Computed values

| Crystal | Space group | Theory | r2SCAN Sommerfeld coefficient [mJ/(mol K²)] |
|---|---|---|---|
| ErPtGe | No. 62 | r2SCAN with the coupling to phonons | 3.96 |
| Cu2TeBr | No. 99 | r2SCAN with the coupling to phonons | 3.92 |
| CaErTe2 | No. 166 | r2SCAN with the coupling to phonons | 4.99 |
| Zr2SnN | No. 194 | r2SCAN with the coupling to phonons | 6.27 |